When Cl1 Zr1 (P3̄m1, No. 164) is calculated with r2SCAN+rVV10, the shear modulus μ is 22.8 GPa, the tensile modulus is 59.0 GPa, the Poisson's ratio is 0.29, the density is 4.75 g/cm^3 and the bulk modulus is 40.9 GPa. When MnVF₅·2H₂O (Imma, No. 74) is calculated with r2SCAN+U, the shear modulus μ is 27.8 GPa, the tensile modulus is 71.8 GPa, the Poisson's ratio is 0.29, the density is 2.86 g/cm^3, the bulk modulus is 53.2 GPa and the A^U is 0.42. When Cl4 H2 Sr1 (Fdd2, No. 43) is calculated with r²SCAN, the shear modulus μ is 3 GPa and the tensile modulus is 9 GPa. We ran r²SCAN on O2 Sc4 Si3 Y2 (I4/mmm, No. 139) and found that its shear modulus μ is 69.0 GPa, its tensile modulus is 170 GPa, its Poisson's ratio is 0.23, its density is 3.84 g/cm^3, its bulk modulus is 103 GPa and its A^U is 0.20. We ran r²SCAN on Ni3 Pt2 Ti3 (Pmmm, No. 47) and found that its shear modulus μ is 83.7 GPa, its tensile modulus is 221 GPa, its Poisson's ratio is 0.32, its density is 10.9 g/cm^3, its bulk modulus is 202 GPa and its A^U is 0.39. When MgPd4Pt2 (C2/m) is calculated with r²SCAN, the shear modulus μ is 63.1 GPa, the tensile modulus is 170 GPa, the Poisson's ratio is 0.35, the density is 13.2 g/cm^3, the bulk modulus is 183 GPa and the A^U is 0.99. We ran r2SCAN+rVV10 on ordered La₂BiTe₀.₅Se₀.₅ (P2/m, No. 10) and found that its shear modulus μ is 32.1 GPa, its tensile modulus is 81.7 GPa, its Poisson's ratio is 0.27, its density is 7.28 g/cm^3, its bulk modulus is 59.3 GPa and its A^U is 2.2. When TaNbC2 (R-3m) is calculated with r²SCAN, the shear modulus μ is 224 GPa, the tensile modulus is 547 GPa, the Poisson's ratio is 0.22, the density is 11.1 g/cm^3, the bulk modulus is 325 GPa and the A^U is 0.24. When C2 Ta2 Zr1 (R3̄m, No. 166) is calculated with r2SCAN+rVV10, the shear modulus μ is 169 GPa and the tensile modulus is 415 GPa. When Fe3 Sc2 Si1 (P6₃/mmc, No. 194) is calculated with r²SCAN, the shear modulus μ is 89.6 GPa, the tensile modulus is 217 GPa, the Poisson's ratio is 0.21, the density is 5.45 g/cm^3, the bulk modulus is 126 GPa and the A^U is 0.14. When MnNiSb4 (P2/m) is calculated with r²SCAN, the shear modulus μ is 35.4 GPa, the tensile modulus is 90.1 GPa, the Poisson's ratio is 0.27, the density is 7.34 g/cm^3, the bulk modulus is 63.8 GPa and the A^U is 2.3. When H1 N1 Na2 O3 S1 (Pccn, No. 56) is calculated with r²SCAN, the shear modulus μ is 16.9 GPa, the tensile modulus is 42.1 GPa, the Poisson's ratio is 0.24, the density is 2.39 g/cm^3, the bulk modulus is 26.8 GPa and the A^U is 0.32. When Y2Pt4GeSi3 (P-4m2) is calculated with r²SCAN, the shear modulus μ is 41.7 GPa, the tensile modulus is 115 GPa, the Poisson's ratio is 0.38, the density is 10.6 g/cm^3, the bulk modulus is 161 GPa and the A^U is 2.0. We ran r²SCAN on F4 Fe3 O2 (P4₂/mnm, No. 136) and found that its shear modulus μ is 56.6 GPa and its tensile modulus is 151 GPa. When Al1 N1 is calculated with r²SCAN, the shear modulus μ is 133 GPa, the tensile modulus is 329 GPa, the Poisson's ratio is 0.24, the density is 3.27 g/cm^3, the bulk modulus is 210 GPa and the A^U is 0.03. In the lab, Al1 N1 (P63mc) shows a shear modulus of 127 GPa (ceramic, hot pressed, 1% porosity), a Young's modulus of 350 GPa (hexagonal, ceramic, approximate), a Poisson's ratio of 0.25 (ceramic, 298 K), a density of 3.26 g/cm³ (2H) and a bulk modulus of 201 GPa. When Co1 Fe4 Ni1 (C2/m, No. 12) is calculated with r²SCAN, the shear modulus μ is 69.7 GPa, the tensile modulus is 186 GPa, the Poisson's ratio is 0.33, the density is 8.16 g/cm^3, the bulk modulus is 186 GPa and the A^U is 2.4. When B2 ScCd is calculated with r²SCAN, the shear modulus μ is 37 GPa and the tensile modulus is 96 GPa. When In1 Rh8 Y3 (R3m, No. 160) is calculated with r²SCAN, the shear modulus μ is 62.3 GPa, the tensile modulus is 166 GPa, the Poisson's ratio is 0.34, the density is 9.64 g/cm^3, the bulk modulus is 168 GPa and the A^U is 0.21. When EuZnGe (P63/mmc) is calculated with r²SCAN, the shear modulus μ is 44.4 GPa and the tensile modulus is 105 GPa. We ran r²SCAN on V2MoRu (Fm-3m) and found that its shear modulus μ is 123 GPa and its tensile modulus is 319 GPa. We ran r²SCAN on CoRuIr3 (C2/m) and found that its shear modulus μ is 161 GPa, its tensile modulus is 414 GPa, its Poisson's ratio is 0.29, its density is 18.1 g/cm^3, its bulk modulus is 324 GPa and its A^U is 0.23. When F4 In1 O2 Sb1 (P2₁/c, No. 14) is calculated with r2SCAN+rVV10, the shear modulus μ is 46 GPa and the tensile modulus is 112 GPa. We ran r²SCAN on Ni5 Pt5 V2 (C2/m, No. 12) and found that its shear modulus μ is 97.6 GPa, its tensile modulus is 255 GPa, its Poisson's ratio is 0.31, its density is 14.6 g/cm^3, its bulk modulus is 223 GPa and its A^U is 0.66. We ran r2SCAN+U on Ca3 O4 V1 (Pm3̄m, No. 221) and found that its shear modulus μ is 89 GPa and its tensile modulus is 216 GPa.